Computed values

crystal; space group; system; method; remark; result
HfTa₃N₆ (hafnium tantalum nitride); #11; -; r2SCAN; -; "crystallographic density D_x 12.29 g/cm³; atomization energy per atom 7.27 eV/atom; electronic DOS g(E_F) 0.20 per eV per atom"
Rb6InP3S14; C2/c; -; r2SCAN+rVV10; -; "second-order elastic constant C11 32.2 GPa; second-order elastic constant C12 11.6 GPa; second-order elastic constant C13 14.3 GPa; second-order elastic constant C22 31.0 GPa; second-order elastic constant C23 11.7 GPa; second-order elastic constant C33 32.9 GPa"
LaIr2Si2; I4/mmm; -; r2SCAN; -; "CIELAB lightness L* 71; a* value 0.00; b* 0.00; chroma C* 0.00"
Y3Sb2As; I4/mmm; -; r2SCAN+rVV10; -; "nearest-neighbour bond length d(Y–As) 2.90 Å; nearest-neighbour bond length d(Y–Sb) 3.04 Å"
Ag₁₀Si₃S₁₁; #2; hydrogen interstitial defect, in the growth regime where the defect forms most readily; r2SCAN with HSE06 band edges; -; formation energy (E_F = E_g/2) 1.44 eV
BiScO₄ (bismuth scandium oxide); #13; -; r2SCAN; -; "second-order elastic constant C44 59.9 GPa; second-order elastic constant C55 84.0 GPa; second-order elastic constant C66 99.4 GPa; second-order elastic constant C15 7.8 GPa; second-order elastic constant C25 -7.1 GPa; second-order elastic constant C35 16.9 GPa"
RbCeSe₄ (rubidium cerium selenide); #125; -; r2SCAN+rVV10; -; "m*_DOS (electrons) 2.9 mₑ; CB effective density of states at 300 K 1.3e+20 cm⁻³; energy separation to the next conduction band of the same spin 0.00 eV; spin splitting between the conduction band edges 0.12 eV; hole effective mass m_h* 5.3 mₑ; valence-band density-of-states effective mass 4.9 mₑ"
LiCu₂GaS₄ (lithium copper gallium sulfide); #82; -; r2SCAN; -; bulk modulus B 63 GPa
K2CuAs; Cmcm; -; r2SCAN+rVV10; -; "formation energy relative to the convex hull 0.0 meV per atom; atomization energy per atom 2.70 eV/atom; crystallographic density D_x 3.32 g/cm³"
MgCdSe₂ (magnesium cadmium selenide); #7; -; r2SCAN+rVV10; -; "m*_DOS (electrons) 0.16 mₑ; CB effective density of states at 300 K 1.7e+18 cm⁻³; CB1–CB2 separation 1.37 eV; hole effective mass m_h* 1.1 mₑ; valence-band density-of-states effective mass 1.9 mₑ; effective valence band density of states (300 K) 6.4e+19 cm⁻³"
PbAc₃Ga₅O₁₄ (lead actinium gallium oxide); #150; -; r2SCAN; -; calculated band gap 3.04 eV
Sr2Pd3PtSb4; P-4m2; -; HSE06; -; bandgap calculated with spin–orbit coupling (SOC) 0.00 eV
CuMnBr₃ (copper manganese bromide); #11; -; r2SCAN+U+rVV10; -; energy separation to the next valence band of the same spin 0.01 eV
BaNb₂O₆ (barium niobium oxide); #51; -; r2SCAN shifted to the HSE06 gap; -; "refractive index n along [100] at λ = 589 nm 2.15; RI at 589 nm (along b) 2.41; n (E ∥ c, λ = 589 nm) 2.28"
CuSe (copper selenide); #59; -; LDA; -; frequency of the lowest Γ-point optical mode (negative values denote imaginary frequencies) 59.65 cm⁻¹
Li₅V₁₂O₃₀ (lithium vanadium oxide); #38; -; r2SCAN; the magnetic order is undecided; net magnetization 0.06 μ_B/atom